- Cu2CdSiSe4 [I-42m, #121]: r2SCAN+D3(BJ)-ATM cell volume 353.6 Å³, number of atoms in the cell 16, volume per atom 22.10 Å³
- ZrAsH [P-6m2, #187]: r²SCAN volume of the unit cell 41.73 Å³, number of formula units Z 1